{"formula": "V12Ga2SiGe", "sg": "Fm-3", "xc": "PET-OMat-S (machine-learned potential)", "lowest zone-centre optic mode frequency (negative when imaginary) [cm-1]": 113.3}
{"formula": "InSnSb", "sg": "P3m1", "xc": "HSEsol+SOC", "lowest zone-centre optic mode frequency (negative when imaginary) [cm-1]": 82.44}
{"formula": "WPd4", "sg": "I4/m", "xc": "DFT-PBEsol", "lowest zone-centre optic mode frequency (negative when imaginary) [cm-1]": 128.8, "ρph(300 K) in the ab plane [micro-ohm cm]": 26.69, "phonon resistivity ρph parallel to c at room temperature [micro-ohm cm]": 22.42, "EPC constant λ": 0.330, "mean free path of electrons at room temperature [nm]": 5.430}
{"formula": "NpCuNO", "sg": "P4/nmm", "xc": "MACE-MPA-0 (machine-learned potential)", "lowest zone-centre optic mode frequency (negative when imaginary) [cm-1]": -70.85}
{"formula": "NiAs-type scandium monotelluride", "sg": "P63/mmc", "case": "+2% strain applied along the [1-100] axis", "xc": "PET-MAD-S 1.6 (machine-learned potential)", "lowest zone-centre optic mode frequency (negative when imaginary) [cm-1]": 117.3}
{"formula": "Mg2AgInSe4", "sg": "I-42m", "case": "under 1 GPa", "xc": "DFT-PBEsol", "lowest zone-centre optic mode frequency (negative when imaginary) [cm-1]": 38.85}
{"formula": "TaZrCo4Mo2", "sg": "P-4m2", "xc": "PET-OMat-S (machine-learned potential)", "lowest zone-centre optic mode frequency (negative when imaginary) [cm-1]": 53.92}
{"formula": "SnGeO3", "sg": "P21/c", "xc": "rVV10", "lowest zone-centre optic mode frequency (negative when imaginary) [cm-1]": 45.13}
{"formula": "cesium lithium sulfate (CsLiSO4)", "sg": "F-43m", "xc": "DFT-PBEsol", "lowest zone-centre optic mode frequency (negative when imaginary) [cm-1]": 34.53, "mean clamped-ion dielectric constant": 2.373, "mean long-wavelength refractive index": 1.541, "birefringence (ne − no)": 0.000}
{"formula": "HgCdSTe", "sg": "R3m", "xc": "DFT-PBEsol", "lowest zone-centre optic mode frequency (negative when imaginary) [cm-1]": 24.74}
{"formula": "MgVI4", "sg": "R-3m", "xc": "PET-OMat-S+D3(BJ) (machine-learned potential)", "lowest zone-centre optic mode frequency (negative when imaginary) [cm-1]": 14.71}
{"formula": "Ti2ZnSb3", "sg": "P-4m2", "xc": "PET-OMAD-S (machine-learned potential)", "lowest zone-centre optic mode frequency (negative when imaginary) [cm-1]": 71.66}
{"formula": "Zr3ScCd4", "sg": "I4mm", "xc": "DFT-HSE06", "lowest zone-centre optic mode frequency (negative when imaginary) [cm-1]": 81.57}
{"formula": "ZrMoZn4", "sg": "F-43m", "case": "+1% (111) biaxial strain, out-of-plane dimension fixed", "xc": "PET-OMat-S (machine-learned potential)", "lowest zone-centre optic mode frequency (negative when imaginary) [cm-1]": 76.32}
{"formula": "CsHO", "sg": "Cmc21", "xc": "DFT-PBEsol", "lowest zone-centre optic mode frequency (negative when imaginary) [cm-1]": 58.94, "mean clamped-ion dielectric constant": 3.120, "mean long-wavelength refractive index": 1.766}
{"formula": "lithium triniobate (LiNb3O8)", "sg": "C2/c", "xc": "DFT-PBEsol", "lowest zone-centre optic mode frequency (negative when imaginary) [cm-1]": 69.22, "mean clamped-ion dielectric constant": 5.725, "mean long-wavelength refractive index": 2.393}